First-principles data

orthorhombic MgPdCuAu [Pmmm] by DFT-r2SCAN (remark: metallic, and in good metals electrons carry most of the heat) => electronic thermal conductivity from the Wiedemann–Franz law at 300 K 170 W/(m K), bulk-to-shear modulus ratio 2.37, longitudinal acoustic velocity 4.38 km s⁻¹, transverse sound velocity 2.28 km s⁻¹, mean sound velocity vm 2.55 km s⁻¹, Debye temperature (ΘD) 308 K, minimum lattice thermal conductivity 0.82 W/(m K)
hexagonal LaNiGe [P-6m2] by DFT-r2SCAN (remark: metallic, and in good metals electrons carry most of the heat) => electronic contribution to the thermal conductivity (WF law, PBEsol, 300 K) 11 W/(m K), bulk-to-shear modulus ratio 3.57, longitudinal acoustic velocity 4.25 km s⁻¹, transverse sound velocity 1.92 km s⁻¹, mean sound velocity vm 2.16 km s⁻¹, Debye temperature (ΘD) 232 K, minimum lattice thermal conductivity 0.59 W/(m K)
tetragonal YPd₅Sn [P4/mmm] by DFT-r2SCAN (remark: metallic, and in good metals electrons carry most of the heat) => electronic thermal conductivity from the Wiedemann–Franz law at 300 K 100 W/(m K), bulk-to-shear modulus ratio 2.85, longitudinal acoustic velocity 4.50 km s⁻¹, transverse sound velocity 2.20 km s⁻¹, mean sound velocity vm 2.47 km s⁻¹, Debye temperature (ΘD) 281 K, minimum lattice thermal conductivity 0.72 W/(m K)
monoclinic Sc₅HfN₅ [C2/m] by DFT-r2SCAN (remark: metallic, and in good metals electrons carry most of the heat) => electronic thermal conductivity from the Wiedemann–Franz law at 300 K 37 W/(m K), bulk-to-shear modulus ratio 1.32, longitudinal acoustic velocity 8.24 km s⁻¹, transverse sound velocity 5.06 km s⁻¹, mean sound velocity vm 5.58 km s⁻¹, Debye temperature (ΘD) 716 K, minimum lattice thermal conductivity 1.9 W/(m K)
tetragonal La₃Ir₂B₂N₃ [I4/mmm] by DFT-r2SCAN (remark: metallic, and in good metals electrons carry most of the heat) => electronic thermal conductivity from the Wiedemann–Franz law at 300 K 19 W/(m K), bulk-to-shear modulus ratio 2.33, longitudinal acoustic velocity 5.39 km s⁻¹, transverse sound velocity 2.82 km s⁻¹, mean sound velocity vm 3.15 km s⁻¹, Debye temperature (ΘD) 379 K, minimum lattice thermal conductivity 1.0 W/(m K)
CaSn3 [Pm-3m] by DFT-r2SCAN (remark: metallic, and in good metals electrons carry most of the heat) => electronic contribution to the thermal conductivity (WF law, PBEsol with SOC, 300 K) 33 W/(m K), bulk-to-shear modulus ratio 1.82, longitudinal acoustic velocity 3.73 km s⁻¹, transverse sound velocity 2.10 km s⁻¹, mean sound velocity vm 2.34 km s⁻¹, Debye temperature (ΘD) 233 K, minimum lattice thermal conductivity 0.50 W/(m K)
rhombohedral Mg₃Pd₃In [R-3m] by DFT-r2SCAN (remark: metallic, and in good metals electrons carry most of the heat) => electronic thermal conductivity from the Wiedemann–Franz law at 300 K 57 W/(m K), bulk-to-shear modulus ratio 3.12, longitudinal acoustic velocity 4.47 km s⁻¹, transverse sound velocity 2.12 km s⁻¹, mean sound velocity vm 2.38 km s⁻¹, Debye temperature (ΘD) 270 K, minimum lattice thermal conductivity 0.70 W/(m K)
hexagonal Zr₂CSb [P6₃/mmc] by DFT-r2SCAN (remark: metallic, and in good metals electrons carry most of the heat) => electronic thermal conductivity from the Wiedemann–Franz law at 300 K 27 W/(m K), bulk-to-shear modulus ratio 2.46, longitudinal acoustic velocity 5.50 km s⁻¹, transverse sound velocity 2.83 km s⁻¹, mean sound velocity vm 3.17 km s⁻¹, Debye temperature (ΘD) 359 K, minimum lattice thermal conductivity 0.90 W/(m K)